First-principles data

compound  space group  method  result
intermetallic Co5Ni2Rh  Pmmn  r2SCAN+SOC  magnetic anisotropy energy 0.025 meV per magnetic atom; magnetic anisotropy field 0.52 T; magnetic hardness parameter 0.41; bound on the energy product 415 kJ/m³; spin magnetisation 1.52 T
rubidium manganese indium bromide (Rb3MnIn3Br8)  R-3m  r2SCAN+SOC  magnetic anisotropy energy -0.0060 meV per magnetic atom; spin magnetisation 0.10 T
intermetallic Zr3Co2RuGa3  P-62m  r2SCAN+SOC  magnetic anisotropy energy 0.22 meV per magnetic atom
HfCoCuIn  F-43m  r2SCAN+SOC  magnetic anisotropy energy -0.18 meV per magnetic atom
intermetallic Sc3FeRh4  P4/mmm  r2SCAN+SOC  magnetic anisotropy energy -0.63 meV per magnetic atom